First-principles data

Crystal, Space group, Case, Theory, Remark, Transverse acoustic velocity vT in polycrystalline form [km/s], θD from the mean sound velocity [K]
HfZr6In, Cmmm, Cmmm-ordered, PET-OMat-S (machine-learned potential), -, 2.059, 242.0
BeCdHgSe3, Cm, -, GGA-PBEsol, -, 1.843, 213.5
ZnCd5S5Se, P2, -, r²SCAN, -, 1.969, 226.3
KRbBi2S4, C2, -, GGA-PBEsol, -, 1.487, 157.4
Cd4Zn2Se2Te3S, P1, -, Stillinger-Weber (force field), -, 2.201, 239.8
HgBe2Te3, Imm2, -, SG4, -, 2.062, 232.9
Eu2Li2Te2HF, P-4m2, 1 + 1 superlattice, GGA-PBEsol, -, 2.101, 254.8
SnPbSi4Ge6, C2, -, PET-OMat-S (machine-learned potential), -, 2.834, 320.9
Y4CuIr3, Im-3m, -, PET-OMAD-S (machine-learned potential), -, 1.831, 228.1
Cd2HgZnSTe3, Amm2, -, GGA-PBEsol, -, 1.571, 168.8
Rb2Ra2SO2, C2/m, -, PET-MAD-S 1.6 (machine-learned potential), -, 1.750, 182.5
Ti5Co, P4/mmm, -, GGA-PBEsol, -, 3.074, 413.8
K2LiBi, Cmcm, -, GGA-PBEsol, -, 1.563, 156.0
Co4Sb4Te3S, P1, -, MACE-MPA-0 (machine-learned potential), -, 2.711, 329.7
Cs4IrS3O, P1, -, SevenNet-0 (machine-learned potential), not the ground state, 1.159, 118.9
Pt2Cu5Ag, I4/mmm, -, GGA-PBEsol, -, 2.131, 303.8
YIn2Sc3O6, C2/m, -, MACE-MPA-0 (machine-learned potential), -, 2.904, 380.8
LiAg2Al3Te6, P31m, -, GGA-PBEsol, -, 1.714, 193.4
ScIrFeB2, I-4m2, -, GGA-PBEsol, -, 3.260, 485.6
Cd2SrS3, Immm, -, GGA-PBEsol, -, 2.415, 287.3
Rb2K2Ag2AsP, P1, "P1-ordered, unlike-pair fraction 67%", MACE-MPA-0 (machine-learned potential), -, 1.573, 166.3
Ba3Be3AsP2H3, R3, -, SevenNet-l3i5 (machine-learned potential), -, 2.582, 326.7
La2YAg6Al6, Fmmm, -, PET-OMat-S (machine-learned potential), -, 1.842, 223.2
RhAl (rhodium aluminide), P4/mmm, -, r²SCAN, -, 3.603, 506.2
Cd5ZnTe3SSe2, Cm, -, GGA-PBEsol, -, 1.658, 180.0
Al2Co, P4/mmm, -, HSE, -, 4.160, 566.1
Ta2Ni3PdAu2, C222, -, EAM (force field), -, 1.556, 213.6